First-principles data

LiNbIrAl (F-43m) | r2SCAN meta-GGA | volume of the unit cell 231.4 Å³ | number of atoms in the cell 16
Na2CuAsS4 (I-42m) | HSEsol | unit-cell volume (Z = 2) 357.6 Å³ | volume per atom 22.35 Å³